{"formula": "B2 MgAg", "sg": "Pm-3m", "xc": "vdW-DF2", "second-order elastic constant C33 [GPa]": 68.4, "second-order elastic constant C44 [GPa]": 33.2, "second-order elastic constant C66 [GPa]": 33.2, "experiment": "C44 48 GPa (B2, single crystal, 298 K)"}